Simulation summary

According to HSE06, CaSnO3 (space group R-3) has a volume of the conventional unit cell (hexagonal axes, 30 atoms) of 400.5 Å³.
According to r2SCAN+rVV10, wurtzite-stannite Li2CdGeS4 has a conventional cell volume of 335.7 Å³ and a number of atoms in the cell of 16.
According to PBE, CsLaBi2O7 (space group P4/mmm) has a conventional cell volume of 200.9 Å³ and a number of formula units Z of 1.
According to r2SCAN, Al9P (space group P4/m) has a unit-cell volume of 157.3 Å³ and a number of atoms in the cell of 10.
At the r2SCAN level, Sr3GeV2O9 (space group P-3m1, #164) shows a unit cell volume of 168.6 Å³ and a number of formula units Z of 1.
At the PET-OMat-S (machine-learned potential) level, Sc3IrGa5 (space group P-62m, #189) shows a cell volume V (Z = 1) of 160.2 Å³ and a volume per atom of 17.80 Å³.
According to r2SCAN, SnPb3S4 (space group Pm-3m, #221) has a unit cell volume of 209.7 Å³ and a number of formula units Z of 1.
At the r2SCAN level, Ti3TaSi2Ge2 (space group Pmmm) shows a cell volume of 124.4 Å³, a number of atoms in the cell of 8 and a volume per atom of 15.56 Å³.
According to HSE06, Ba2Sr2AsBiO (space group Imm2, #44) has a unit cell volume (Z = 2) of 459.3 Å³.
At the PBEsol level, NbWAsP3 (space group Cm, #8) shows a cell volume V (12 atoms) of 186.2 Å³.
According to PET-OMAD-S (machine-learned potential), Hf2N2S (space group I4/mmm) has a volume of the unit cell of 196.2 Å³ and a number of formula units Z of 2.
According to GFN1-xTB (tight binding), GaAl5P5As (space group P3m1, #156) has a cell volume of 259.9 Å³ and a number of atoms in the cell of 12.